formula & space group & functional & Bi 6s electron count per atom (filled states) & band center ε_6s − E$_{VBM}$ of occupied Bi states [eV] & Bi 6p electron count per atom (filled states) & Cu 3d electron count per atom (filled states) & band center ε_3d − E$_{VBM}$ of occupied Cu states [eV] & Al 3p electron count per atom (filled states) \\
\hline
BiCu2AlSe4 & I-42m & r2SCAN+rVV10 & 2.0 & -11.06 & 2.3 & 9.8 & -1.84 & 1.7 \\